Calculated properties

We ran PBEsol, on the structure from r²SCAN+U on CaNiMnO₅ (calcium nickel manganese oxide) (P1̄) and found that its electronic dielectric constant calculated with PBEsol is 8.1.

When LaBr4O2(ClO2) (P-1) is calculated with PBEsol, on the structure from r²SCAN+rVV10, the electronic dielectric constant calculated with PBEsol is 4.75.